Rb₂KPaS₄ (space group P2/m) | r2SCAN+rVV10 | CBM effective mass: 8.20 mₑ
Rb₄La₃BiSe₈ (space group R-3m) | r2SCAN+rVV10 | nearest-neighbour bond length d(Bi–Se): 2.99 angstrom | nearest-neighbour bond length d(La–Se): 3.02 angstrom | nearest-neighbour bond length d(Rb–Se): 3.44 angstrom
SrLaTi2O6 (space group Pc) | r2SCAN+U | CBM effective mass: 1.10 mₑ
Ag₂Au₂SnPbO₄ (space group C2) | r2SCAN | lowest optical phonon frequency at Γ (imaginary shown as negative): 25.62 cm-1